First-principles data

Zr2CN4 in Immm, #71 by r²SCAN → G 33 GPa, E-modulus 92 GPa
ScRuAl3 in Pm-3m by r²SCAN → G 80.1 GPa, E-modulus 200 GPa, Poisson's ratio σ 0.25, calculated density 4.67 g/cm3, bulk modulus 131 GPa, universal anisotropy index (5G_V/GR + KV/KR − 6) 0.97
AlCa2F7 in Pnma, #62 by r²SCAN → G 21.1 GPa, E-modulus 58.1 GPa, Poisson's ratio σ 0.38, calculated density 3.12 g/cm3, bulk modulus 77.7 GPa, universal anisotropy index (5G_V/GR + KV/KR − 6) 17
tulameenite (CuPt2Fe) by r²SCAN → G 87.3 GPa, E-modulus 231 GPa, Poisson's ratio σ 0.33, calculated density 15.5 g/cm3, bulk modulus 221 GPa, universal anisotropy index (5G_V/GR + KV/KR − 6) 0.65 [experiment: density = 15.6 g/cm³ (tulameenite, calculated from lattice constants, X-ray cell)]